Calculated properties

Within SevenNet-0 (machine-learned potential), Ti4MnFe2Pd in P4/mmm is found to have a unit cell volume (8 atoms) of 109.6 Å³.
Within PET-OMAD-S (machine-learned potential), HgZnSSe in R3m is found to have a unit cell volume (hexagonal axes) of 284.2 Å³, a number of formula units Z of 3 and a volume per atom of 23.68 Å³.